{"formula": "Y3TaO7 (yttrium tantalum oxide)", "sg": "Cmcm", "xc": "PBEsol", "conventional cell volume (44 atoms) [Å³]": 570.9, "volume per atom [Å³]": 12.98}
{"formula": "Sc8Ga2Sn", "sg": "C2/m", "xc": "r2SCAN", "conventional cell volume [Å³]": 481.8, "number of formula units Z": 2, "volume per atom [Å³]": 21.90}
{"formula": "low quartz (SiO2)", "xc": "revPBE", "conventional cell volume [Å³]": 124.8, "number of atoms in the cell": 9, "volume per atom [Å³]": 13.87}
{"formula": "intermetallic LiNiSn", "sg": "P63/mmc", "xc": "PBEsol", "conventional cell volume [Å³]": 89.22, "number of atoms in the cell": 6}
{"formula": "UHf4C5", "sg": "R-3m", "xc": "r2SCAN", "conventional cell volume (hexagonal axes) [Å³]": 391.5, "number of formula units Z": 3}
{"formula": "ZrNI", "sg": "Ama2", "xc": "r2SCAN+rVV10", "conventional cell volume (Z = 8) [Å³]": 607.4}
{"formula": "Li2Co3VO8", "sg": "R-3m", "xc": "PBE+U", "conventional cell volume (hexagonal axes, Z = 3) [Å³]": 397.7}
{"formula": "Ag2PbSe3", "sg": "Cmc21", "xc": "MACE-MPA-0 (machine-learned potential)", "conventional cell volume (24 atoms) [Å³]": 711.5, "volume per atom [Å³]": 29.65}
{"formula": "CsLiCu2Br4 (cesium lithium copper bromide)", "sg": "I222", "xc": "MACE-MPA-0+D3(BJ) (machine-learned potential)", "conventional cell volume [Å³]": 501.2, "number of formula units Z": 2}
{"formula": "InGaAl2O6 (indium gallium aluminum oxide)", "sg": "R3", "xc": "SevenNet-0+D3(BJ) (machine-learned potential)", "conventional cell volume (hexagonal axes) [Å³]": 293.6, "number of atoms in the cell": 30, "volume per atom [Å³]": 9.787}
{"formula": "geikielite (MgTiO3)", "sg": "R-3", "xc": "PBEsol", "conventional cell volume (hexagonal axes, Z = 6) [Å³]": 306.0}
{"formula": "BiScO4", "sg": "Cmmm", "xc": "HSE06", "conventional cell volume (12 atoms) [Å³]": 152.9, "volume per atom [Å³]": 12.74}